Compound, Symmetry, Functional, Result
Ag₂KPSe₃S, "Cm, monoclinic", r2SCAN+rVV10, mean electron effective mass 0.21 m_e
PdK₂Se₂, "Immm, orthorhombic", r2SCAN+rVV10, isochoric specific heat at 298 K 0.351 J/(g K)
LaBaLiS₃, "Pnma, orthorhombic", DFT (r2SCAN), "electrons per atom (filled shells, Ba 5p) 6.0; band centre from the valence band top (filled shells, Ba 5p) -11.95 eV; electrons per atom (filled shells, La 5d) 1.7; electrons per atom (filled shells, La 4f) 0.2; band centre from the valence band top (filled shells, La 4f) -1.03 eV; electrons per atom (filled shells, S 3p) 5.1"
Ti₂Ge, "P6₃/mmc, hexagonal", r2SCAN+rVV10, shear modulus 86 GPa; Young's modulus 213 GPa